{"formula": "OsSbSe", "sg": "P21/c", "experimental value": "density = 10.89 g/cm³ (arsenopyrite type, 298 K, X-ray density)", "xc": "r²SCAN", "convex hull distance ΔE_hull [meV/atom]": 0.0, "atomisation energy per atom [eV atom⁻¹]": 4.64, "mass density [g/cm³]": 10.74, "formation energy per atom including spin-orbit coupling [eV atom⁻¹]": -0.226}
{"formula": "amorphous Ge21Sb37Te42", "xc": "r2SCAN+rVV10", "remark": "a learned potential made the glass", "ρ [g/cm³]": 5.787, "modulus of elasticity in tension [GPa]": 25.308, "mean coordination number": 2.957, "average bond length d_avg [Å]": 2.804, "energy of formation [eV atom⁻¹]": 0.061}